First-principles data

O3-CrNaO₂ by LDA → volume of the unit cell (hexagonal axes) 116.9 Å³, number of atoms in the cell 12, volume per atom 9.740 Å³
AsSeBr (space group P6₃mc) by rev-vdW-DF2 → unit cell volume (Z = 2) 155.2 Å³, volume per atom 25.87 Å³
ScMo2O6 (space group P21/c) by r2SCAN+rVV10 → unit-cell volume (Z = 2) 202.9 Å³
TcCoSr₂O₆ (space group I4/m) by r²SCAN (remark: not the ground state) → cell volume V 240.0 Å³, number of formula units Z 2, volume per atom 12.00 Å³
Pb₁₁SnAg₂Ni₆ (space group Pm) by HISS → cell volume V (20 atoms) 438.9 Å³
Zn₂SnHgTe₄ (space group C2/m) by PBEsol → volume of the conventional unit cell 409.4 Å³, number of formula units Z 2, volume per atom 25.59 Å³
AuAg₃Ca₄P₄ (space group Imm2) by SevenNet-l3i5 (machine-learned potential) → conventional cell volume 510.1 Å³, number of formula units Z 2
SnTlRh₄Mg₂ (space group I4₁/amd) by r²SCAN → cell volume 505.6 Å³, number of formula units Z 4, volume per atom 15.80 Å³